Simulation summary

Within r²SCAN, Zr2Pd2Zn (space group #127) is found to have a size of the Pd NMR quadrupolar coupling CQ of 166 MHz, a position of the highest-frequency peak in the palladium NQR spectrum of 49.7 MHz, an EFG Vzz (Zn) of 3.77 ×10²¹ V/m², a Zn quadrupolar asymmetry parameter ηQ of 0.00, a size of the Zn NMR quadrupolar coupling CQ of 11.1 MHz and a position of the highest-frequency peak in the zinc NQR spectrum of 3.34 MHz.